{"compound": "NiO", "space_group": "No. 225", "system": "temperature: 300, grain: 20", "method": "Boltzmann equation in r²SCAN+U", "mean fractional linewidth ⟨Γ/ω⟩ at T = 300 K from the r2SCAN+U phonon Boltzmann equation [%]": 1.29, "relative contribution of phonon coherences to the lattice thermal conductivity at 300 K (BTE, r2SCAN+U) [%]": 0.35}
{"compound": "AlRh3Ir8V12O48", "space_group": "No. 12", "system": "temperature: 300, grain: 50", "method": "Boltzmann equation in r²SCAN+U", "mean fractional linewidth ⟨Γ/ω⟩ at T = 300 K from the r2SCAN+U phonon Boltzmann equation [%]": 0.77}